Simulation summary

Calculations on Mo3Sb2O14 in P-1 with r2SCAN yield a bulk modulus of 54 GPa.

Calculations on OsSe2 in Pa-3 with r2SCAN yield a shear modulus of elasticity of 118 GPa, a modulus of elasticity in tension of 289 GPa, a Poisson's coefficient ν of 0.22, a crystal density of 10.8 g cm⁻³, a bulk modulus under hydrostatic loading of 172 GPa and a universal anisotropic index of 0.27.

Calculations on ordered TiI1.5Br1.5 in Pm with r²SCAN+U+rVV10 yield a titanium electric field gradient (Vzz) of -8.42 ×10²¹ V/m², an asymmetry parameter η of the Ti EFG tensor of 0.29, a magnitude of e²qQ/h at the Ti site of 50.3 MHz and a highest ν_NQR(Ti) of 10.7 MHz.

Calculations on C2H6N6O2 in Cc with r²SCAN+rVV10 yield an average QTAIM atomic volume of C of 6.6 Å³, an average QTAIM atomic volume of H of 2.9 Å³, an average QTAIM atomic volume of O of 15.2 Å³ and an average QTAIM atomic volume of N of 12.8 Å³.

With HSE06, we obtain for zincblende MgSe a computed bandgap energy of 3.67 eV. As measured, it has a band gap of 4.05 eV (zinc blende, 300 K).

With r2SCAN, we obtain for NaTl-type LiCd in Fd-3m a bulk modulus of 40 GPa.

Calculations on C11H10Cu2I2N2S in P-1 with r²SCAN+rVV10 yield a C11 of 61.7 GPa, a C12 of 11.7 GPa, a C13 of 15.0 GPa, a C22 of 23.3 GPa, a C23 of 10.8 GPa and a C33 of 22.3 GPa.

Calculations on the Sb_Al defect in B1 AlN (1 in every 27 substituted) with DD-r²SCANH yield a computed widest band gap in the vicinity of the Fermi level of 4.142 eV and a computed electronic gap between occupied and empty levels of 4.142 eV. In the lab, undoped AlN (P63mc) shows a band gap of 6.0 eV (direct).

Calculations on LiY(BH4)4 in P-42m with HSE06 yield a computed direct gap Eg^dir of 7.25 eV and a computed Eg^SOC of 6.93 eV.

With r²SCAN + spin-orbit coupling, we obtain for alpha-ZrNI in Pmmn an intrinsic Saa(900 K) of 107 μV K⁻¹, an undoped b-axis Seebeck coefficient at 900 K of -581 μV K⁻¹ and a Seebeck coefficient Sc of the undoped material at 900 K of 1054 μV K⁻¹.

With r2SCAN, we obtain for the gadolinium yttrium sulfide GdY3S6 in P21/m a computed direct gap Eg^dir of 1.37 eV.

With r²SCAN+rVV10 with HSE06 band edges, we obtain for the Be_B defect in Sn5(BF4)F9 in P21/c a no-phonon line energy for electron trapping by the defect in charge state 0 of 3.21 eV, a Franck–Condon shift for electron capture at charge 0 of 1.67 eV, a ⟨ħω⟩ (e⁻ capture, initial q = 0) of 50 meV, a HR factor S, lower limit (e⁻ capture, charge state 0) of 33.5, a classical energy barrier to non-radiative electron capture by the defect in charge state 0 of 0.35 eV and an Eem (radiative e⁻ capture, initial charge 0) of 1.53 eV.